Simulation summary

Calculations on holes in Cu2HgSnSe3S [Cm] with r2SCAN + spin-orbit coupling (remark: The undoped crystal's own electrons and holes change the coefficient by 10 μV/K or more up to 10¹⁹ per cm³ at 300 K, up to 10²⁰ at 600 K and up to 10²⁰ at 900 K, and the second set's often at heavier doping and lower temperature too. Those values, of which some even have their sign reversed, hang on the gap, and on giving electrons and holes the same relaxation time. r2SCAN can close a real gap. HSE06 gives these bands a gap of 0.40 eV) yield a Seebeck coefficient α for a doping density of 1e+18/cm³ at 900 K of -62 μV K⁻¹, a Seebeck coefficient α for a doping density of 1e+19/cm³ at 900 K of -42 μV K⁻¹, a Seebeck coefficient α for a doping density of 1e+20/cm³ at 900 K of 135 μV K⁻¹ and a Seebeck coefficient α for a doping density of 1e+21/cm³ at 900 K of 151 μV K⁻¹.